Computed values

r2SCAN predicts that orthorhombic PtSi in Pnma (-2% uniaxial strain along [001]) has a lowest q = 0 optical phonon frequency ν_opt (minus sign if imaginary) of -34.69 cm-1.
HSE06 gives VP₄ in C2/c, no. 15 (biaxially strained by -1.6% in the (100) plane) a lowest q = 0 optical phonon frequency ν_opt (minus sign if imaginary) of 118.0 cm-1.
PBEsol gives GaAl₅P₅As in Cm, no. 8 a lowest q = 0 optical phonon frequency ν_opt (minus sign if imaginary) of 79.49 cm-1, an ε∞ (isotropic average) of 8.897 and a direction-averaged n(0) of 2.983.
MACE-MPA-0 (machine-learned potential) predicts that orthorhombic beta-LiAlO₂ has a lowest q = 0 optical phonon frequency ν_opt (minus sign if imaginary) of 188.9 cm-1.
r2SCAN gives Zr₂NiSi in P2₁/m, no. 11 a lowest q = 0 optical phonon frequency ν_opt (minus sign if imaginary) of 108.5 cm-1.
PBEsol predicts that Gd3AlC in Pm-3m has a lowest q = 0 optical phonon frequency ν_opt (minus sign if imaginary) of 56.26 cm-1.
rVV10 gives Sn₃S₂Se₄ in Cm, no. 8 a lowest q = 0 optical phonon frequency ν_opt (minus sign if imaginary) of 47.74 cm-1.
HSE12 gives Mg₂BC₂ in I4/mmm, no. 139 a lowest q = 0 optical phonon frequency ν_opt (minus sign if imaginary) of 231.8 cm-1.